Calculated properties

* BaRaCaTeO6 (space group F-43m): r2SCAN+D3(BJ) unit cell volume (Z = 4) 599.8 Å³
* Ge2HfO4 (space group P4_2/mbc): MACE-MPA-0 (machine-learned potential) unit cell volume (28 atoms) 460.9 Å³, volume per atom 16.46 Å³
* CuAgZn4In2Se8 (space group Amm2): GGA-PBEsol unit cell volume (32 atoms) 766.1 Å³
* TaNi6In (space group P4/mmm): rev-vdW-DF2 unit cell volume 99.52 Å³, number of formula units Z 1
* Na2RbPS4 (space group I-42m): PET-OMat-S (machine-learned potential) unit cell volume (16 atoms) 427.5 Å³
* C14 Laves phase ZrFe2: r²SCAN unit cell volume 180.0 Å³, number of formula units Z 4, volume per atom 15.00 Å³
* Pt (space group Fm-3m): GGA-PBE unit cell volume (4 atoms) 62.48 Å³, volume per atom 15.62 Å³
* La3VO7 (space group Cmcm): PBE+U unit cell volume (44 atoms) 633.6 Å³
* GdIr2 (space group Fd-3m): r2SCANh unit cell volume 430.8 Å³, number of atoms in the cell 24
* K2NaBAs2 (space group Immm): r2SCAN+rVV10 unit cell volume (Z = 2) 349.8 Å³
* AgCu2TeSe (space group P2_1/m): r²SCAN unit cell volume (10 atoms) 209.1 Å³, volume per atom 20.91 Å³
* Sc3Ru3RhSn (space group R-3m): r²SCAN unit cell volume (hexagonal axes, 24 atoms) 389.0 Å³
* Ag2AuCu5 (space group Cmmm): r²SCAN unit cell volume (16 atoms) 219.9 Å³
* HfZrCoNi (space group Amm2): GGA-PBEsol unit cell volume (Z = 2) 125.5 Å³, volume per atom 15.69 Å³
* Ga3Al2As5 (space group Cm): GGA-PBEsol unit cell volume 460.1 Å³, number of atoms in the cell 20
* ZrSb3 (space group P2_1/m): r2SCAN+D3 unit cell volume 1637 Å³, number of formula units Z 16
* Mg6Pd2Zn (space group P-3m1): PET-MAD-S 1.6 (machine-learned potential) unit cell volume (9 atoms) 159.9 Å³
* Mg2Ni5Mn4Al2Ge5O24 (space group P1): r²SCAN unit cell volume (Z = 1) 434.3 Å³, volume per atom 10.34 Å³
* MgCdTe2 (space group R-3m): DFT-LDA unit cell volume (hexagonal axes) 316.8 Å³, number of formula units Z 3
* ZrCu7Al5 (space group Imm2): r²SCAN unit cell volume (26 atoms) 352.3 Å³
* rutile titanium(IV) oxide (space group P4_2/mnm): MACE-MPA-0+D3(BJ) (machine-learned potential) unit cell volume 62.86 Å³, number of formula units Z 2, volume per atom 10.48 Å³
* La4SbTe7 (space group P-4m2): r²SCAN unit cell volume 385.7 Å³, number of formula units Z 1
* Li3Ag3SbAs (space group P3m1): GGA-PBEsol unit cell volume 147.0 Å³, number of atoms in the cell 8, volume per atom 18.38 Å³
* BaHfP2O8 (space group C2/m): GGA-PBEsol unit cell volume (Z = 2) 355.1 Å³
* Cs4H4Se3SO16 (space group P1): GGA-PBEsol unit cell volume (Z = 1) 481.1 Å³
* K2PdHg2Cl8 (space group C2/m): HSE unit cell volume 762.0 Å³, number of atoms in the cell 26, volume per atom 29.31 Å³
* PbHg2MgTe4 (space group R3m): SOGGA unit cell volume (hexagonal axes) 875.6 Å³, number of formula units Z 3
* tetragonal pentavanadium trisilicide: B3LYP unit cell volume 416.3 Å³, number of formula units Z 4
* W3Mo4 (space group C2/m): MACE-MPA-0 (machine-learned potential) unit cell volume (14 atoms) 221.7 Å³
* Cd4Br3Cl5 (space group Pm): HSE06+D3(BJ) unit cell volume 309.5 Å³, number of formula units Z 1
* Ta2MoAl8Ni (space group P3m1): PET-OMat-S (machine-learned potential) unit cell volume (12 atoms) 181.9 Å³
* Mn2SnAs2 (space group P-3m1): r2SCAN+rVV10 unit cell volume 108.0 Å³, number of atoms in the cell 5